| Compound | Symmetry | Functional | Result |
|---|---|---|---|
| Lu2Y2S3O4 | Amm2, #38 | r2SCAN meta-GGA | unit cell volume 361.7 Å³; number of atoms in the cell 22; volume per atom 16.44 Å³ |
| BaHgSe2 | Pnma | r²SCAN+rVV10 | unit cell volume 486.7 Å³; number of atoms in the cell 16 |